Be5Co2Ni (#139) by r2SCAN -> net magnetic moment μ 0.0 Bohr magnetons per atom
PdZr2Se4 (Pm) by r2SCAN -> net magnetic moment μ 0.0 Bohr magnetons per atom
BiO3Sb (#160) by HSE06 -> net magnetic moment μ 0.0 Bohr magnetons per atom
Th2GeON (I-4m2) by r2SCAN -> net magnetic moment μ 0.0 Bohr magnetons per atom
NaO2Sc (#15) by r2SCAN -> net magnetic moment μ 0.0 Bohr magnetons per atom
IrO7Sr4 (#113) by r2SCAN -> net magnetic moment μ 0.0 Bohr magnetons per atom
Fe3Mn2O8V (#166) by r2SCAN+U -> net magnetic moment μ 0.2 Bohr magnetons per atom
Li3S3Sb (#160) by r2SCAN+rVV10 -> net magnetic moment μ 0.0 Bohr magnetons per atom
NiZrSe2 (P3m1) by r2SCAN -> net magnetic moment μ 0.0 Bohr magnetons per atom
FNZr (#164) by r2SCAN+rVV10 -> net magnetic moment μ 0.0 Bohr magnetons per atom
CrFO (#87) by r2SCAN+rVV10 -> net magnetic moment μ 1.0 Bohr magnetons per atom
As2CaGa2 (#166) by r2SCAN+rVV10 -> net magnetic moment μ 0.0 Bohr magnetons per atom
Be3O4Sr (#190) by r2SCAN -> net magnetic moment μ 0.0 Bohr magnetons per atom
AgSbCl (P-3m1) by r2SCAN+rVV10 -> net magnetic moment μ 0.0 Bohr magnetons per atom
AlBa2Po5Sc (#36) by r2SCAN -> net magnetic moment μ 0.0 Bohr magnetons per atom
Ga2GeTi (#119) by r2SCAN -> net magnetic moment μ 0.0 Bohr magnetons per atom